Simulation summary

r2SCAN+rVV10 run on GeMoSe5 in P2_1 finished: cell volume V = 1095 Å³, number of atoms in the cell = 42, volume per atom = 26.06 Å³
PET-OMat-S+D3(BJ) (machine-learned potential) run on Rb2SBr3I3 in R3m finished: cell volume V (hexagonal axes, 27 atoms) = 947.4 Å³
r2SCAN+D4 run on MgHgTe2 in P-4m2 finished: cell volume V = 136.7 Å³, number of atoms in the cell = 4
r2SCAN+U+rVV10 run on MoI3Cl6 in R-3 finished: cell volume V (hexagonal axes) = 925.8 Å³, number of atoms in the cell = 30, volume per atom = 30.86 Å³
r2SCAN0 run on Zn3BeTe4 in P-43m finished: cell volume V = 214.9 Å³, number of atoms in the cell = 8
rev-vdW-DF2 run on CsBiGeS4 in P2_1/c finished: cell volume V = 795.2 Å³, number of formula units Z = 4
PBE run on rock-salt ScSb in Fm-3m finished: cell volume V (8 atoms) = 203.4 Å³
PBE+U run on Pb2Ni3F10 in C2/m finished: cell volume V (60 atoms) = 792.6 Å³, volume per atom = 13.21 Å³
optB88-vdW run on TlSe-type TlInSe2 finished: cell volume V (16 atoms) = 461.6 Å³, volume per atom = 28.85 Å³
HSE06 run on CdBi2 in P-3m1 finished: cell volume V = 94.00 Å³, number of formula units Z = 1, volume per atom = 31.33 Å³
HSE06 run on CaBe2O3 in P-62m finished: cell volume V = 65.76 Å³, number of atoms in the cell = 6
optB86b-vdW run on L12 ScAl3 in Pm-3m finished: cell volume V (4 atoms) = 68.44 Å³
r2SCAN run on Sr2ZrTaO6 in P4/mmm finished: cell volume V = 137.2 Å³, number of formula units Z = 1
r2SCAN+U+rVV10 run on Rb4Mn3Br12 in R-3m finished: cell volume V (hexagonal axes, 57 atoms) = 1741 Å³
PET-OMat-S (machine-learned potential) run on Ba4N2HBr in R-3m finished: cell volume V (hexagonal axes, 24 atoms) = 659.9 Å³
PBE+D3(BJ) run on Li3AgAuCl5 in Imm2 finished: cell volume V (Z = 2) = 367.1 Å³